DFT results

When MgHg3STe3 (space group Amm2, no. 38) is calculated with HSE, the E_f is -0.42 eV per atom.